MACE-MPA-0 (machine-learned potential) run on In5GaP4Sb2 (space group C222), +1% axial strain in the [010] direction finished: lowest q = 0 optical phonon frequency ν_opt (minus sign if imaginary) = 45.77 cm^-1
DFT-PBEsol run on potassium zirconium tungsten oxide K2ZrWO6 (space group Fm-3m) finished: lowest q = 0 optical phonon frequency ν_opt (minus sign if imaginary) = 114.4 cm^-1, average high-frequency dielectric constant = 5.549, mean κ_lat (T = 300 K) = 8.787 W/m-K, isotropic average of the lattice thermal conductivity tensor at room temperature in the absence of isotopic disorder = 8.872 W/m-K, directionally averaged long-wavelength refractive index = 2.356, n_e − n_o = 0.000
DFT (r2SCAN) run on ordered ZrTa0.5Nb0.5Ge (space group Immm), (001)-plane biaxial strain: +1.5% finished: lowest q = 0 optical phonon frequency ν_opt (minus sign if imaginary) = 113.0 cm^-1
DFT (r2SCAN) run on MnPd2Pb (space group Fm-3m), on the lattice of MnPd2Sn finished: lowest q = 0 optical phonon frequency ν_opt (minus sign if imaginary) = 112.2 cm^-1
hybrid DFT (HSE06) run on cesium thallium potassium iodide CsTlK2I4 (space group P2/m) finished: lowest q = 0 optical phonon frequency ν_opt (minus sign if imaginary) = 23.16 cm^-1
hybrid DFT (HSE06) run on B20 PtAl (space group P213), +1.2% uniaxial strain along [111] finished: lowest q = 0 optical phonon frequency ν_opt (minus sign if imaginary) = 94.39 cm^-1
PET-MAD-S 1.6 (machine-learned potential) run on palladium copper germanide Pd3Cu2Ge (space group Cmmm) finished: lowest q = 0 optical phonon frequency ν_opt (minus sign if imaginary) = 88.30 cm^-1
r2SCAN+D3(BJ)-ATM run on RaSnO3 (space group Pm-3m) finished: lowest q = 0 optical phonon frequency ν_opt (minus sign if imaginary) = 131.5 cm^-1, average high-frequency dielectric constant = 4.628, directionally averaged long-wavelength refractive index = 2.151, n_e − n_o = 0.000
MACE-MPA-0 (machine-learned potential) run on RbBiOTe (space group R3m) finished: lowest q = 0 optical phonon frequency ν_opt (minus sign if imaginary) = 21.22 cm^-1
PET-OMat-S (machine-learned potential) run on Ga2Al2N3Sb (space group Cmm2) finished: lowest q = 0 optical phonon frequency ν_opt (minus sign if imaginary) = 113.5 cm^-1
DFT-PBEsol run on InAlN2 (space group R-3m), at 12 GPa finished: lowest q = 0 optical phonon frequency ν_opt (minus sign if imaginary) = 205.0 cm^-1, κ_ph(300 K) perpendicular to the c axis = 21.38 W/m-K
SevenNet-l3i5 (machine-learned potential) run on ordered Sn0.2Ge0.8Se0.8Te0.2 (space group R3m), (0001)-plane biaxial strain: +1.5% finished: lowest q = 0 optical phonon frequency ν_opt (minus sign if imaginary) = 27.41 cm^-1
PBE0 run on α-Al4SiC4 finished: lowest q = 0 optical phonon frequency ν_opt (minus sign if imaginary) = 84.96 cm^-1
PET-OMat-S (machine-learned potential) run on ordered ScAl0.5Ga0.5 (space group Fm-3m) finished: lowest q = 0 optical phonon frequency ν_opt (minus sign if imaginary) = 178.5 cm^-1
DFT-PBEsol run on ordered CuAlSe0.5S1.5 (space group C2) finished: lowest q = 0 optical phonon frequency ν_opt (minus sign if imaginary) = 72.49 cm^-1
hybrid DFT (HSE06) run on Cu3PTe4 (space group P-43m) finished: lowest q = 0 optical phonon frequency ν_opt (minus sign if imaginary) = 55.38 cm^-1
DFT-PBEsol run on SrMg5 intermetallic (space group P6/mmm) finished: lowest q = 0 optical phonon frequency ν_opt (minus sign if imaginary) = 46.36 cm^-1
DFT-PBEsol run on Pd3Al2Sn3 intermetallic (space group R-3m) finished: lowest q = 0 optical phonon frequency ν_opt (minus sign if imaginary) = -113.1 cm^-1
DFT (r2SCAN) run on calcium copper oxide Ca2CuO3 (space group Immm), -1% axial strain in the [100] direction finished: lowest q = 0 optical phonon frequency ν_opt (minus sign if imaginary) = 164.9 cm^-1
DFT-PBEsol run on Hf6N2O (space group P-31m), pressurized to 7.5 GPa finished: lowest q = 0 optical phonon frequency ν_opt (minus sign if imaginary) = 101.6 cm^-1
PET-OMat-S (machine-learned potential) run on potassium rhodium fluoride KRhF6 (space group R-3), pressurized to 15 GPa finished: lowest q = 0 optical phonon frequency ν_opt (minus sign if imaginary) = 171.4 cm^-1
HISS run on Ag2SCl6 (space group C2/m) finished: lowest q = 0 optical phonon frequency ν_opt (minus sign if imaginary) = -92.04 cm^-1
DFT-PBEsol run on gallium indium phosphide GaIn2P3 (space group Imm2) finished: lowest q = 0 optical phonon frequency ν_opt (minus sign if imaginary) = 67.18 cm^-1, mean κ_lat (T = 300 K) = 39.72 W/m-K, isotropic average of the lattice thermal conductivity tensor at room temperature in the absence of isotopic disorder = 40.50 W/m-K
PET-MAD-S 1.6 (machine-learned potential) run on ordered MgSnP1.5As0.5 (space group C2), (001)-plane biaxial strain: +0.75% finished: lowest q = 0 optical phonon frequency ν_opt (minus sign if imaginary) = 82.54 cm^-1
DFT-PBEsol run on RbTlIn2Cl4 (space group P2/m), +3.6% biaxial strain in the (010) plane finished: lowest q = 0 optical phonon frequency ν_opt (minus sign if imaginary) = -55.08 cm^-1, average high-frequency dielectric constant = 4.162, directionally averaged long-wavelength refractive index = 2.040
hybrid DFT (HSE06) run on 2H-Ag, (11-20)-plane biaxial strain: +1% finished: lowest q = 0 optical phonon frequency ν_opt (minus sign if imaginary) = 64.21 cm^-1
DFT-PBEsol run on gold copper silicide Au4CuSi (space group Cmmm) finished: lowest q = 0 optical phonon frequency ν_opt (minus sign if imaginary) = 54.64 cm^-1
PET-OMAD-S (machine-learned potential) run on Hf3MoRu2 intermetallic (space group P4/mmm) finished: lowest q = 0 optical phonon frequency ν_opt (minus sign if imaginary) = 69.01 cm^-1
DFT (r2SCAN) run on Hf2Si3C5 (space group Imm2) finished: lowest q = 0 optical phonon frequency ν_opt (minus sign if imaginary) = 114.4 cm^-1
DFT-PBEsol run on Ir2CuAl intermetallic (space group P4/mmm) finished: lowest q = 0 optical phonon frequency ν_opt (minus sign if imaginary) = 72.38 cm^-1, phonon resistivity ρ_ph perpendicular to c at room temperature = 17.78 μΩ·cm, c-axis resistivity due to electron-phonon scattering at room temperature = 17.81 μΩ·cm, electron-phonon mass enhancement parameter λ = 0.349, electronic mean free path ℓ at room temperature = 4.970 nm
DFT (LDA) run on Ca3MgO (space group Pm-3m) finished: lowest q = 0 optical phonon frequency ν_opt (minus sign if imaginary) = 155.5 cm^-1
DFT-PBEsol run on Ga4NP2As (space group Cm), +2.4% biaxial strain parallel to (001), zero out-of-plane strain finished: lowest q = 0 optical phonon frequency ν_opt (minus sign if imaginary) = 75.16 cm^-1